DFT results

Formula, Symmetry, Case, measured, Functional, Result
LaPd2O4, I41/a, -, -, r²SCAN, "electrons per atom (filled shells, O 2p) 4.8; band centre from the Fermi level (filled shells, O 2p) -3.35 eV"
Ca2MgPt4Ga3, P-4m2, -, -, r²SCAN, "electrons per atom (filled shells, Pt 5d) 9.1; band centre from the Fermi level (filled shells, Pt 5d) -3.59 eV; electrons per atom (filled shells, Ga 4s) 1.4; band centre from the Fermi level (filled shells, Ga 4s) -6.85 eV; electrons per atom (filled shells, Ga 4p) 2.5; band centre from the Fermi level (filled shells, Ga 4p) -3.45 eV"
Zr2Ni2GaBi, I-42d, -, -, r²SCAN, shear modulus 74.4 GPa; Young's modulus 187 GPa; Poisson ratio 0.25; density 8.61 g/cm³; hydrostatic bulk modulus 127 GPa; universal anisotropy index 0.04
Hg3(SO4)2(OH)2·H2O, C2/c, -, Hg(OH)2(HgSO4)2(H2O) (monoclinic): density 6.18 g/cm³, r2SCAN+rVV10, energy above hull 0.0 meV/atom; cohesive energy 3.55 eV/atom; density 6.30 g/cm³; formation energy with spin-orbit coupling -1.094 eV/atom
corundum-type Tm2S3, -, at 600 kelvin, -, r²SCAN, lattice thermal conductivity within one 100 nm grain (a) 1.8 W/(m K); lattice thermal conductivity within one 100 nm grain (b) 1.8 W/(m K); lattice thermal conductivity within one 100 nm grain (c) 2.1 W/(m K)
Mg3NiO4 (310), Pm-3m, "MgNiO2 termination above Mg2O2, from the bulk band edges", -, r2SCAN+U, surface ionization energy 5.5 eV
Sc2CuAgSn2S6, Cm, -, -, r²SCAN, volume 22 Å³/atom
Ca2In3, Fdd2, "substitutional Pb on the In site (site 1 of 2), 1 out of 18", -, HSE06, density of states within about 0.4 eV of the Fermi level 0.349 states/eV per atom